Simulation summary

DFT-PBE predicts that LiAgF2 (space group P63/mmc) has a conventional cell volume (Z = 2) of 93.56 Å³.
DFT-r2SCAN gives Ba$_3$Nb$_2$O$_8$ (space group C2/c) a conventional cell volume (52 atoms) of 906.4 Å³ and a volume per atom of 17.43 Å³.
PET-OMAD-S (machine-learned potential) predicts that Rb$_4$IF$_3$ (space group Pm$\bar{3}$m) has a conventional cell volume (Z = 1) of 259.4 Å³.
PET-OMAD-S (machine-learned potential) predicts that SrCaMg4Al4N8 (space group P1) has a conventional cell volume of 218.9 Å³, a number of formula units Z of 1 and a volume per atom of 12.16 Å³.
SevenNet-0 (machine-learned potential) predicts that BeCu$_2$PbS$_4$ (space group I$\bar{4}$2m) has a conventional cell volume of 310.5 Å³ and a number of formula units Z of 2.
DFT-HSE06 gives NaLiCu$_2$Sn$_4$Te$_4$Se$_2$ (space group P3m1) a conventional cell volume of 374.2 Å³ and a number of atoms in the cell of 14.
DFT (LDA) gives Br (space group I4/m) a conventional cell volume (16 atoms) of 511.3 Å³ and a volume per atom of 31.95 Å³.
DFT-r2SCAN gives ScAuAl$_4$Ge$_2$ (space group R$\bar{3}$m) a conventional cell volume (hexagonal axes, Z = 3) of 452.6 Å³.
DFT-r2SCAN predicts that In2HfCl2Br4 (space group C2/m) has a conventional cell volume of 565.4 Å³ and a number of atoms in the cell of 18.
DFT-HSE06 gives ordered Zr$_{0.5}$Ti$_{1.5}$B (space group P$\bar{1}$) a conventional cell volume (12 atoms) of 166.0 Å³.
r2SCAN+rVV10 predicts that LiYTeS (space group P3m1) has a conventional cell volume (4 atoms) of 105.2 Å³.
DFT-r2SCAN predicts that Hf5ZrZn6 (space group Immm) has a conventional cell volume (Z = 2) of 425.8 Å³.
PET-OMat-S (machine-learned potential) gives La2MnVO6 (space group R-3) a conventional cell volume (hexagonal axes, 30 atoms) of 383.4 Å³.
r2SCAN+rVV10 predicts that CaRh$_2$B$_2$ (space group Fddd) has a conventional cell volume of 570.4 Å³, a number of atoms in the cell of 40 and a volume per atom of 14.26 Å³.
DFT-r2SCAN gives calcium orthovanadate (space group R$\bar{3}$m) a conventional cell volume (hexagonal axes) of 497.2 Å³ and a number of atoms in the cell of 39.
DFT-r2SCAN predicts that NdZrCrB$_6$ (space group Pbam) has a conventional cell volume of 374.8 Å³, a number of formula units Z of 4 and a volume per atom of 10.41 Å³.
DFT-r2SCAN predicts that La$_2$I$_3$Cl$_3$ (space group P$\bar{6}$) has a conventional cell volume of 261.0 Å³, a number of formula units Z of 1 and a volume per atom of 32.63 Å³.
rev-vdW-DF2 predicts that GaGe$_2$SbSe$_5$ (space group P3m1) has a conventional cell volume (9 atoms) of 211.7 Å³.
DFT-PBE predicts that BaBi2F8 (space group P1) has a conventional cell volume (Z = 1) of 178.5 Å³.
SevenNet-0 (machine-learned potential) predicts that ordered Cd$_{0.5}$Zn$_{0.5}$S (space group P3m1) has a conventional cell volume (8 atoms) of 185.1 Å³.
DFT-r2SCAN predicts that TaNb$_3$Ru$_2$Si$_4$ (space group Cm) has a conventional cell volume of 299.2 Å³, a number of formula units Z of 2 and a volume per atom of 14.96 Å³.
DFT-HSE06 predicts that Rb2MnI6 (space group Fm-3m) has a conventional cell volume of 1488 Å³ and a number of formula units Z of 4.
DFT-r2SCAN predicts that YCo$_2$Al$_5$ (space group Immm) has a conventional cell volume of 257.6 Å³ and a number of atoms in the cell of 16.
MACE-MPA-0 (machine-learned potential) predicts that BaCuZrO$_4$ (space group I4mm) has a conventional cell volume (Z = 2) of 196.1 Å³.